Computed values

With r2SCAN+rVV10, we obtain for Cl2Sr2Te (P-3m1, No. 164) a unit-cell volume of 158.1 Å³ and a number of atoms in the cell of 5.
With r2SCAN, we obtain for Ba2BiNbO6 (R-3, No. 148) a unit-cell volume (hexagonal axes) of 473.7 Å³ and a number of atoms in the cell of 30.
With PET-OMAD-S (machine-learned potential), we obtain for Ba2BiH2Mg2Sb (P21/m, No. 11) a unit-cell volume of 397.3 Å³, a number of formula units Z of 2 and a volume per atom of 24.83 Å³.
With EAM (force field), we obtain for Ni7Pd2 (P-62m, No. 189) a unit-cell volume of 109.8 Å³, a number of atoms in the cell of 9 and a volume per atom of 12.20 Å³.
Calculations on BiGeTe2 (R-3m, No. 166) with vdW-DF2 yield a unit-cell volume (hexagonal axes, Z = 3) of 415.4 Å³.
Calculations on InPd6Sb (P4/mmm, No. 123) with N12 yield a unit-cell volume (8 atoms) of 126.9 Å³ and a volume per atom of 15.86 Å³.
Calculations on Bi3Pt4Sb5 (R3, No. 146) with PBEsol yield a unit-cell volume (hexagonal axes) of 847.1 Å³, a number of formula units Z of 3 and a volume per atom of 23.53 Å³.
Calculations on L12 Cu3Zn with PBEsol yield a unit-cell volume (4 atoms) of 47.34 Å³.
Calculations on GeSi3C3Sn (Cm) with PBEsol yield a unit-cell volume (16 atoms) of 223.7 Å³ and a volume per atom of 13.98 Å³.
With LDA, we obtain for Sr4SbPBr2 (I-4m2) a unit-cell volume (Z = 2) of 499.5 Å³.
Calculations on BiInNb2O8 (I-4, No. 82) with GAM yield a unit-cell volume of 316.1 Å³, a number of formula units Z of 2 and a volume per atom of 13.17 Å³.
Calculations on HfO4Sn (Cmmm, No. 65) with revPBE yield a unit-cell volume of 156.6 Å³ and a number of atoms in the cell of 12.